Simulation summary

formula  functional  remark  result
trigonal Ta₂C(0001) on a tetragonal BiOF(001) substrate  r²SCAN+rVV10  this method failed a lab check: work of separation  W_sep 1.43 J/m2
hexagonal Pt₂Ge(10-10) on a hexagonal Ru(0001) substrate, lattice match 3  r²SCAN+rVV10  -  W_sep 4.01 J/m2; minimum atom–atom distance between film and substrate 2.53 Å; contact potential difference -0.0654 eV
cubic NbC(100) on a cubic ZrN(100) substrate  r²SCAN+rVV10  -  W_sep 3.75 J/m2; minimum atom–atom distance between film and substrate 2.23 Å; contact potential difference 1.60 eV
Fm-3m HoTe(100) on P63/mmc Ru(0001)  r²SCAN+rVV10  -  W_sep 2.58 J/m2; minimum atom–atom distance between film and substrate 2.62 Å; contact potential difference -1.91 eV
hexagonal Nb₃Se₄(10-10) on a cubic Nb₃Au(100) substrate  r²SCAN+rVV10  -  W_sep 2.16 J/m2; minimum atom–atom distance between film and substrate 2.47 Å; contact potential difference -0.22 eV
I41/amd YVO4(110) on P63mc GaN(10-10)  r²SCAN+rVV10  -  W_sep 1.11 J/m2; minimum atom–atom distance between film and substrate 1.91 Å; interfacial dipole shift 0.33 eV
Cc Ga2Se3(010) on Fm-3m CaF2(110)  r²SCAN+rVV10  -  W_sep 0.78 J/m2; minimum atom–atom distance between film and substrate 1.90 Å; interfacial dipole shift 1.94 eV
hexagonal BN(0001) on a trigonal SnS₂(0001) substrate  r²SCAN+rVV10  -  W_sep 0.30 J/m2; minimum atom–atom distance between film and substrate 3.33 Å; interfacial dipole shift -0.17 eV
Ia-3 Mg3P2(110) on I-42d CuAlSe2(101)  r²SCAN+rVV10  -  W_sep 1.13 J/m2; minimum atom–atom distance between film and substrate 2.24 Å; interfacial dipole shift -0.51 eV
orthorhombic PbCl₂(001) on a tetragonal Ag₄SiO₄(101) substrate  r²SCAN+rVV10  -  W_sep 0.782 J/m2; minimum atom–atom distance between film and substrate 2.33 Å; interfacial dipole shift -0.405 eV
P3121 AlPO4(10-10) on R-3 MnTiO3(01-12), fit 2  r²SCAN+rVV10  -  W_sep 0.994 J/m2; minimum atom–atom distance between film and substrate 1.72 Å; interfacial dipole shift 1.33 eV
orthorhombic Ag₂SiO₃(001) on a cubic Ag₂O(110) substrate  r²SCAN+rVV10  -  W_sep 1.66 J/m2; minimum atom–atom distance between film and substrate 2.09 Å; interfacial dipole shift 0.63 eV
F-43m ZnTe(110) on P4/nmm AcOCl(001), fit 2  r²SCAN+rVV10  -  W_sep 0.303 J/m2; minimum atom–atom distance between film and substrate 2.62 Å; interfacial dipole shift 0.410 eV
orthorhombic PrScO₃(101) on a cubic RbH(100) substrate  r²SCAN+rVV10  -  W_sep 1.30 J/m2; minimum atom–atom distance between film and substrate 2.10 Å; interfacial dipole shift 1.00 eV
hexagonal CrSb(0001) on a hexagonal AlN(11-20) substrate  r²SCAN+rVV10  this method failed a lab check: work of separation  W_sep 2.16 J/m2
Au(111) on AlF3(01−12) (rhombohedral trifluoride structure)  r²SCAN+rVV10  this method failed a lab check: a work of adhesion's change between two substrates  W_sep 0.290 J/m2; adhesion energy Wad (capped at twice the metal's surface energy) 0.295 J/m2; angle of contact 139 degrees
hexagonal Pd₂Ge(10-10) on a cubic TiN(100) substrate  r²SCAN+rVV10  -  W_sep 1.86 J/m2; minimum atom–atom distance between film and substrate 2.21 Å; contact potential difference 1.85 eV
cubic ThRh₃(111) on a hexagonal Ba₄Ta₂O₉(0001) substrate  r²SCAN+rVV10  this method failed a lab check: work of separation  W_sep 1.27 J/m2
cubic LaPd₃(110) on a cubic TiRu(110) substrate  r²SCAN+rVV10  -  W_sep 4.00 J/m2; minimum atom–atom distance between film and substrate 2.47 Å; contact potential difference -0.455 eV
P42/nmc Zn3P2(100) on F-43m DyNiSb(110)  r²SCAN+rVV10  -  W_sep 1.77 J/m2; minimum atom–atom distance between film and substrate 2.29 Å; interfacial dipole shift 1.14 eV
I41/amd WB(112) on I4/mmm Gd2BiO2(001)  r²SCAN+rVV10  -  W_sep 2.91 J/m2; minimum atom–atom distance between film and substrate 2.63 Å; contact potential difference 0.791 eV
Fe(110)/Nb₂O₅(110) stack  r²SCAN+rVV10  this method failed a lab check: a work of adhesion's change between two substrates  W_sep 1.62 J/m2; adhesion energy Wad (capped at twice the metal's surface energy) 1.62 J/m2; angle of contact 115 degrees
cubic Pd₁₃Te₃(100) on an orthorhombic PtGe₂(101) substrate  r²SCAN+rVV10  -  W_sep 2.72 J/m2; minimum atom–atom distance between film and substrate 2.39 Å; contact potential difference 0.11 eV
hexagonal Ti₃Al(0001) on a hexagonal Ti(0001) substrate, lattice match 2  r²SCAN+rVV10  -  W_sep 4.71 J/m2; minimum atom–atom distance between film and substrate 2.85 Å; contact potential difference -0.394 eV